{"compound": "Cs2NdInCl6", "space_group": "P2_1/c", "method": "r²SCAN+rVV10", "nearest-neighbour bond length d(Nd–Cl) [Å]": 2.73, "nearest-neighbour bond length d(In–Cl) [Å]": 3.07, "nearest-neighbour bond length d(Cs–Cl) [Å]": 3.45}
{"compound": "LiRhCu6", "space_group": "P-6m2", "method": "r2SCAN", "minimum Cu–Cu interatomic distance [Å]": 2.52, "nearest-neighbour bond length d(Li–Cu) [Å]": 2.57, "nearest-neighbour bond length d(Rh–Cu) [Å]": 2.57}
{"compound": "W5Mo4Cr", "space_group": "P4/mmm", "method": "r2SCAN", "nearest-neighbour bond length d(W–Cr) [Å]": 2.66, "nearest-neighbour bond length d(W–Mo) [Å]": 2.72}
{"compound": "Bi5Os2O12", "space_group": "C2/m", "method": "r2SCAN", "nearest-neighbour bond length d(Os–O) [Å]": 1.98, "nearest-neighbour bond length d(Bi–O) [Å]": 2.22}
{"compound": "Ti4CuC2S", "space_group": "P-6m2", "method": "r2SCAN", "nearest-neighbour bond length d(Ti–C) [Å]": 2.13, "nearest-neighbour bond length d(Ti–S) [Å]": 2.48, "nearest-neighbour bond length d(Ti–Cu) [Å]": 2.71}
{"compound": "PaVO4", "space_group": "Cmmm", "method": "r2SCAN", "nearest-neighbour bond length d(V–O) [Å]": 1.94, "nearest-neighbour bond length d(Pa–O) [Å]": 2.11}
{"compound": "Cs2Pu2O7", "space_group": "C2/m", "method": "r2SCAN", "nearest-neighbour bond length d(Pu–O) [Å]": 1.81, "nearest-neighbour bond length d(Cs–O) [Å]": 2.97}
{"compound": "V2RhPt3", "space_group": "Pmm2", "method": "r2SCAN", "nearest-neighbour bond length d(V–Rh) [Å]": 2.64, "nearest-neighbour bond length d(Rh–Pt) [Å]": 2.66, "nearest-neighbour bond length d(V–Pt) [Å]": 2.68}
{"compound": "ordered Mg0.75Hg0.25Se", "space_group": "P-43m", "method": "r²SCAN+rVV10", "nearest-neighbour bond length d(Mg–Se) [Å]": 2.56, "nearest-neighbour bond length d(Hg–Se) [Å]": 2.67}
{"compound": "KSnCl2F", "space_group": "P2_1/m", "method": "r²SCAN+rVV10", "nearest-neighbour bond length d(Sn–F) [Å]": 2.05, "nearest-neighbour bond length d(K–F) [Å]": 2.68, "nearest-neighbour bond length d(Sn–Cl) [Å]": 2.79}
{"compound": "Mg2CuAg", "space_group": "P4/mmm", "method": "r2SCAN", "nearest-neighbour bond length d(Mg–Ag) [Å]": 2.79, "nearest-neighbour bond length d(Mg–Cu) [Å]": 2.79}
{"compound": "cesium copper trichloride", "space_group": "C2/c", "method": "r²SCAN+U+rVV10", "nearest-neighbour bond length d(Cu–Cl) [Å]": 2.30, "nearest-neighbour bond length d(Cs–Cl) [Å]": 3.53}